Simulation summary

Within r2SCAN, LaNiPdGa2 intermetallic (No. 129) is found to have an imaginary part of the interband dielectric function at 3 eV of 9.8 and an imaginary part of the interband dielectric function at 5 eV of 7.0.
Ba8Mo8O23 (I4/mmm) (double counting: following, bands: pbesol, kelvin: 600) was studied in PBEsol+DMFT at 600 K, where its relative DMFT spectral weight of the magnetic ions at the poorer gap edge (taken as 0 for no gap or a gap set by a wide band) equals 0.00 %.
The O vacancy in strontium gallium oxide Sr5Ga6O14 (No. 14) (4e (0.1, 0.18, 0.84)) was studied in HSE06 (remark: further charges may be stable), where its (2+/0) transition level above the valence band equals 2.77 eV and its (2+/0) transition level below the conduction band equals 1.99 eV.
Within r2SCAN, AgCu2AsTe4 (No. 82) is found to have a calculated bandgap of 0.00 eV.
Sn4As3P (Pm-3m) was studied in rev-vdW-DF2, where its volume per atom equals 23.6 Å³ per atom.
Hf2MoCu (P4/mmm) (on the lattice of Hf2MoPt) was studied in r2SCAN, where its nearest-neighbor distance averaged over all atoms equals 2.851 angstrom and its average Cu-site bond length (14 nearest neighbors) equals 3.063 angstrom.
Within a dielectric-dependent hybrid+SOC, KTaxNb1−xO3 (x = 0.25)/YLuO3, (001) orientation, at the in-plane lattice constant of PrScO3 is found to have a calculated Eg(KTa0.25Nb0.75O3) of 2.945 eV and a calculated Eg(YLuO3) of 6.368 eV.
Within the Boltzmann equation for a metal (r²SCAN, scaled by Ziman's formula, with PBEsol's spin-orbit correction), Hf6NiSn2 (P-62m) is found to have an electrical resistivity due to phonon scattering at 77 K in the Ziman approximation, using r2SCAN with any correction for spin-orbit interaction of 9.05 μΩ-cm.
Within r2SCAN, Sr3In7Ga4 intermetallic (No. 12) is found to have a ρλ product along the least favorable axis of 29.7 ×10⁻¹⁶ Ω m².
Ra2SrTi3O9 (Cmm2) was studied in r2SCAN, where its energy above the hull (EAH) equals 17 meV per atom, its E_coh equals 6.28 eV per atom, its mass density equals 6.94 g/cm³ and its formation energy E_f calculated with spin–orbit coupling (SOC) equals -3.327 eV per atom.
Sr4Au9Ga13 intermetallic (No. 187) was studied in r2SCAN, where its plasma frequency ωp equals 3.77 eV, its root-mean-square Fermi velocity equals 5.46 ×10⁵ m/s, its product of resistivity and mean free path equals 20.1 ×10⁻¹⁶ Ω m², its minimum plasma frequency equals 2.88 eV, its max. plasma freq. equals 5.10 eV and its resistivity scaling figure of merit ρλ for the best axis equals 11.3 ×10⁻¹⁶ Ω m².
Within PBEsol+D3(BJ), RbKLi2Se2 (P4mm) (+1.5% biaxial strain in the (110) plane) is found to have a calculated Eg^dir of 2.671 eV.